AlVMn2 [Fm-3m] by r²SCAN -> magnetic moment 4.18 μB per formula unit
TaLuO4 [I4_1md] by r2SCANh -> total magnetic moment per formula unit 0.00 μ_B